| Formula | Space group | System | Theory | Volume per atom [Å³/atom] |
|---|---|---|---|---|
| PdPt2AgO6 | Cmmm | +0.8% equibiaxial strain in (001) | PET-MAD-S 1.6 (machine-learned potential) | 11.7 |
| Ni5Cu5Zn2 | C2/m | - | r2SCAN | 11.2 |